- HgAg2SiTe2Se2 (001) surface (C2, No. 5), terminated by a half-occupied layer of Hg, with Te beneath: r2SCAN+rVV10 average surface energy 0.37 J/m2, directionally averaged mean tensile surface stress f 0.1 N/m
- Ag3PdF7 (Cm), (110) surface, ending in Ag over F and, on the other side, ending in F over Ag, F and F: DFT (r2SCAN) average surface energy 0.36 J/m2, filled surface-state level above E_v 0.25 eV, directionally averaged mean tensile surface stress f -0.1 N/m
- Pt4YCaSi4 (100) surface (P4mm, No. 99), YPt2Si2-terminated, with CaPt2Si2 beneath and, on the other side, CaPt2Si2-terminated, with YPt2Si2 beneath: DFT (r2SCAN) average surface energy 1.29 J/m2, directionally averaged mean tensile surface stress f 2.3 N/m
- Ag2AlAsSe4 (I-4), (110) surface, ending in Se over AgAs and, on the other side, ending in AgAlSe2 over Se: r2SCAN+rVV10 average surface energy 0.26 J/m2, directionally averaged mean tensile surface stress f 1.0 N/m
- BZO (110) surface (I4/mcm, No. 140), ZrO2-terminated, with BaO beneath and, on the other side, BaO-terminated, with ZrO2 beneath: DFT (r2SCAN) average surface energy 1.17 J/m2, filled surface-state level above E_v 0.76 eV, directionally averaged mean tensile surface stress f 1.6 N/m
- D024 ZrPt3 (P63/mmc), (0001) surface, ending in ZrPt3 over ZrPt3: DFT (r2SCAN) average surface energy 1.90 J/m2, directionally averaged mean tensile surface stress f 3.3 N/m
- nickel metaphosphate (11-1) surface (C2/c, No. 15), terminated by O (out of PO), with P, O, O (out of NiO), O and 2 O beneath and, on the other side, O-terminated, with Ni (out of NiO), O, PO, O, O, O, PO, P (out of PO) and O beneath: r2SCAN+U average surface energy 0.78 J/m2, filled surface-state level above E_v 1.17 eV, energy of the lowest unoccupied surface state below the CBM 1.04 eV, directionally averaged mean tensile surface stress f 0.8 N/m
- Mg3Ta6O11 (P-3m1), (0001) surface, ending in Mg over Mg and 3 O and, on the other side, ending in Mg over 3 O: DFT (r2SCAN) average surface energy 1.59 J/m2, directionally averaged mean tensile surface stress f -0.9 N/m
- Ta3PdCu (I4mm), (101) surface, ending in Ta over Pd and, on the other side, ending in Cu over Ta and Ta: DFT (r2SCAN) average surface energy 2.77 J/m2, directionally averaged mean tensile surface stress f 2.0 N/m
- Hg3Te2Se (011) surface (Imm2, No. 44), terminated by a half-occupied layer of Hg, with Te beneath: r2SCAN+rVV10 average surface energy 0.43 J/m2, directionally averaged mean tensile surface stress f 0.3 N/m
- Pt5MgAs (101) surface (P4/mmm, No. 123), Pt-terminated, with Pt and MgAs beneath and, on the other side, Pt-terminated, with Pt and Pt beneath: DFT (r2SCAN) average surface energy 1.87 J/m2, directionally averaged mean tensile surface stress f 0.7 N/m
- Ca6Al7O16 (I-43d), (110) surface, ending in O over Ca2Al and, on the other side, ending in O over CaAlO: DFT (r2SCAN) average surface energy 1.24 J/m2, directionally averaged mean tensile surface stress f 0.6 N/m
- stannite Cu2HgGeTe4 (I-42m), (112) surface, ending in Cu2HgGe over Te and, on the other side, ending in 2 Te over Te: r2SCAN+rVV10 average surface energy 0.48 J/m2, directionally averaged mean tensile surface stress f 0.5 N/m
- Ta6VPt (Pm-3), (100) surface, ending in Ta over Ta2V and, on the other side, ending in Ta2Pt over Ta: DFT (r2SCAN) average surface energy 2.83 J/m2, directionally averaged mean tensile surface stress f 2.5 N/m
- Ca3Bi2O7 (Cmc21), (201) surface, ending in half a plane of Bi over Bi and 2 O and, on the other side, ending in half a plane of Bi over Ca: DFT (r2SCAN) average surface energy 0.82 J/m2, directionally averaged mean tensile surface stress f 1.2 N/m
- HgCuAgGeS4 (103) surface (I-4, No. 82), S-terminated, with Ge beneath and, on the other side, Ag-terminated, with S beneath: DFT (r2SCAN) average surface energy 0.40 J/m2, directionally averaged mean tensile surface stress f 0.3 N/m